DFT results

r²SCAN predicts that cubic double perovskite Sr2CrWO6 has a total spin moment per formula unit of 2.0 μB.

r²SCAN predicts that trigonal Mo2F (space group P-3m1) has a total spin moment per formula unit of 0.00 μB.